Crystal & Space group & Case & Theory & Lattice specific heat Cv at 298 K (harmonic phonons, ML potential) [J/(mol K)] \\
\hline
K4GeSe4 & Pnma & - & a learned potential, harmonic, at constant volume, without any electrons' part, on a structure that the potential relaxed and DFT didn't & 216.0 \\
Na8GdGa6Ge5O24(CH4)(BH4) & P2 & - & a learned potential, harmonic, at constant volume, without any electrons' part, on a structure that the potential relaxed and DFT didn't & 929 \\
orthorhombic GaLaCa2S5 & Pnma, orthorhombic & - & PET-MAD, harmonic, at constant volume, on a structure that the potential relaxed and DFT didn't & 207.0 \\
orthorhombic ZrFeF7 & Fddd, orthorhombic & - & PET-OMat, harmonic, at constant volume, on a structure that the potential relaxed and DFT didn't & 188.1 \\
hexagonal AgMgEr & P-62m, hexagonal & - & a learned potential, harmonic, at constant volume, without any electrons' part, on a structure that the potential relaxed and DFT didn't & 72.0 \\
PbReO4F & P-1 & - & a learned potential, harmonic, at constant volume, on a structure that the potential relaxed and DFT didn't & 137.2 \\
rhombohedral GaSrO & R-3m, rhombohedral & - & PET-MAD, harmonic, at constant volume, on a structure that the potential relaxed and DFT didn't & 68.1 \\
monoclinic Hf2GeO6 & C2/c, monoclinic & - & PET-MAD, harmonic, at constant volume, on a structure that the potential relaxed and DFT didn't & 162.9 \\
tetragonal Cd10AgLa & I4_1/amd, tetragonal & element: La & a learned potential, harmonic, at constant volume, without any electrons' part, on a structure that the potential relaxed and DFT didn't & 293 \\
monoclinic V2IrO7 & C2/c, monoclinic & - & PET-MAD, harmonic, at constant volume, on a structure that the potential relaxed and DFT didn't & 182 \\
AgBe2InTe4 & Pc & - & a learned potential, harmonic, at constant volume, on a structure that the potential relaxed and DFT didn't & 180.0 \\
trigonal Si2OS3 & P-31m, trigonal & - & a learned potential, harmonic, at constant volume, without any electrons' part, on a structure that the potential relaxed and DFT didn't & 112.8 \\
rhombohedral AlScMg12Na6P12O48 & R-3, rhombohedral & element: Mg & a learned potential, harmonic, at constant volume, on a structure that the potential relaxed and DFT didn't & 1304 \\
tetragonal KPN2 & I-42d, tetragonal & - & a learned potential, harmonic, at constant volume, without any electrons' part, on a structure that the potential relaxed and DFT didn't & 65.6 \\
hexagonal trititanium aluminide (Ti3Al) & P6_3/mmc, hexagonal & - & PET-OMat, harmonic, at constant volume, on a structure that the potential relaxed and DFT didn't & 90.8 \\
Ta3W2B5 & C2/c & - & a learned potential, harmonic, at constant volume, on a structure that the potential relaxed and DFT didn't & 186 \\